Simulation summary

CuBS2 (I-42d), F on S's site by r2SCAN with HSE06 band edges -> photoluminescence linewidth at 300 K for recombination of a valence-band hole with the defect in charge state 0 0.36 eV
CsSn2(AsO4)3 (R-3), temperature: 900, bands: hse06, carriers: holes, doping: 19 by AMSET without the carriers' screening of phonons (r2SCAN's bands fitted to HSE06's, with spin-orbit coupling) -> ratio of POP to total scattering rate for holes in the pristine crystal at T = 900 K 85 %, 1/τ_POP (holes, pure crystal, 900 K) 640.5 per ps, AMSET-predicted Seebeck coefficient α at nh = 10¹⁹ cm⁻³ and T = 900 K 659 μV K⁻¹
Y8GeP3Te3 (R-3m) by r2SCAN+rVV10 -> DOS at EF with SOC 0.42 per eV per atom
Sr3Al2As4 (C2/c) by PET-OMAD-S+D3(BJ) (machine-learned potential) -> heat of formation -1.0 eV/atom
BaCu6Ge2S8 (Pbcm), K on Ba's site by HSE06 -> (0/1-) charge transition level above the VBM 0.09 eV, (0/1-) charge transition level below the CBM 2.00 eV
ordered Si0.125Ge0.875 (P-4m2), uniaxial [001] strain of -1.5% by MGGAC -> calculated bandgap energy 0.9 eV
germanium ditelluride (Fdd2), -3% (001) biaxial strain by PET-OMat-S+D3(BJ) (machine-learned potential) -> softest optical mode frequency at q = 0 (negative if unstable) 16.01 cm-1
TiTaSi3C5 (P3m1) by PBEsol -> calculated bandgap energy 0.0 eV
tetragonal YSi2(001) deposited on hexagonal BeO(10-10) by r2SCAN+rVV10 -> smallest cross-interface atomic separation 2.06 Å, interface dipole 0.865 eV
Ni2Pt6Al (P42/mnm) by r2SCAN -> electric field gradient Vzz at Ni 3.99 ×10²¹ V/m², asymmetry parameter of the electric field gradient at Ni 0.59, Ni quadrupolar coupling constant CQ (absolute value) 15.6 MHz, position of the highest-frequency peak in the nickel NQR spectrum 8.25 MHz, electric field gradient Vzz at Al -1.03 ×10²¹ V/m², asymmetry parameter of the electric field gradient at Al 0.77
PbAs2O6 (P-31m), (10-11)-oriented surface by r2SCAN -> surface energy per unit area 0.6 J/m²
junction between AlAs1−xPx (x = 0.75) and MgS1−xSex (x = 0.5), strained to GaAs (110) by HSE06 + spin-orbit coupling -> valence band lineup (AlAs0.25P0.75 measured from MgS0.5Se0.5) 1.486 eV, calculated energy gap of AlAs0.25P0.75 1.983 eV, calculated energy gap of MgS0.5Se0.5 3.843 eV
AuGaO2 (R-3m) by HSE06 + spin-orbit coupling -> ni at 600 K 7.1e+15 cm^-3, ni at 900 K 3.1e+17 cm^-3
C20H12FIO2S (P-1) by r2SCAN+rVV10 -> electron occupation of the 2p subshell per carbon atom 2.8, C 2p-band center vs. VBM (occupied states) -5.11 eV, electron occupation of the 1s subshell per hydrogen atom 0.7, H 1s-band center vs. VBM (occupied states) -6.20 eV, electron occupation of the 2p subshell per oxygen atom 4.4, O 2p-band center vs. VBM (occupied states) -4.37 eV
Ni2AuAl2 (P4/mbm) by r2SCAN -> real relative permittivity (n² − k²) at 633 nm 5.6, Im(ε) at 633 nm 26
Mn3Rh4Sn (I4/mmm) by r2SCAN -> electron occupation of the 5p subshell per tin atom 2.8, EF-referenced center of mass of the occupied Sn 5p partial DOS -4.06 eV
melt-quenched amorphous Ge–Sb–Te (15 at.% Ge, 10 at.% Sb and 75 at.% Te) by r2SCAN+rVV10 (remark: a learned potential made the glass) -> material density 5.668 g cm⁻³, E 21.746 GPa, ⟨CN⟩ 2.563, avg. bond length 2.781 Å, formation energy per atom 0.058 eV/atom
C10H13NOS (P-1) by r2SCAN+rVV10 -> stiffness coefficient c45 1.8 GPa, stiffness coefficient c46 0.2 GPa, stiffness coefficient c56 0.1 GPa
CaV2Ir2 (I4/mmm) by r2SCAN -> Bader partial charge averaged over Ca sites 1.41 e, Bader partial charge averaged over V sites 1.10 e, Bader partial charge averaged over Ir sites -1.80 e
C3H12Li2N6O7S (C2/c) by r2SCAN and r2SCAN+rVV10 -> ωLO,max 3608 cm-1
Ca2Ag2In (C2/c) by r2SCAN -> absorption cross section per unit volume of a small sphere in water from 400 to 700 nm 35 μm²/μm³, absorption cross section per unit volume of a small sphere in water from 700 to 1350 nm 4.6 μm²/μm³
K3LiSiO4 (P21/c) by r2SCAN -> m*h,b 5.8 m_e
TaWNi14 (P4/mmm) by r2SCAN -> heat of formation -0.1 eV/atom
RhPtZnIn (F-43m) by r2SCAN -> real relative permittivity (n² − k²) at 633 nm -2.3, Im(ε) at 633 nm 15
Y2Au4ZnGa3 (P-4m2) by r2SCAN -> unscreened Drude plasma frequency ħω_p 5.24 eV, lowest principal unscreened plasma frequency 4.26 eV, lowest plasmon energy 11.77 eV, plasmonic FOM (−Re ε/Im ε) at 633 nm 0.83, absorptance averaged over the solar spectrum in the opaque limit 35 %, visible transmittance T_vis at a film thickness of 10 nm 39 %
ScCu2As2 (P-3m1) by r2SCAN -> absorption cross section per unit volume of a small sphere in water from 400 to 700 nm 14 μm²/μm³, absorption cross section per unit volume of a small sphere in water from 700 to 1350 nm 12 μm²/μm³
Zr3MnO (Pm-3m), -1% uniaxial strain along [110] by HSE06 -> softest optical mode frequency at q = 0 (negative if unstable) 158.3 cm-1
TaPtZn2 (P4mm) by PET-OMat-S (machine-learned potential) -> heat of formation -0.3 eV/atom
ZrSeTe (P3m1) by MS2 -> density of states within about 0.2 eV of the Fermi energy 0.164 states/eV per atom, ⟨vF⟩ 3.175 10⁵ m/s
Pt7Cu on AlN(0001) by r2SCAN with HSE06 band edges (remark: this method failed its lab check) -> Schottky barrier Φn 3.48 eV, Schottky barrier Φp 2.13 eV
LiLa2AuO2S2 (P-4m2) by PBEsol -> heat of formation -2.3 eV/atom
InGaAsP (R3m) by HSE06 -> calculated lowest direct bandgap 0.71 eV, calculated energy gap including spin-orbit interaction 0.59 eV, calculated Eg^dir (with SOC) 0.59 eV